First-principles data

PBEsol+U gives LaCrCl2F4 [I4/mmm] (spins ferromagnetic) a largest single-site spin moment (m_max) of 2.900 μ_B. r2SCAN shifted to the HSE06 gap predicts that CsXeF7 (cesium heptafluoroxenate) [P2_13, no. 198] has a RI (long-wavelength limit) of 1.73, a high-frequency dielectric constant of 2.98, a refractive index n (λ = 589 nm) of 1.77, an Abbe no. of 21, a threshold energy for direct absorption of 1 per micrometer of 4.90 eV and a theoretical absorption edge offset above E_g of 0.03 eV.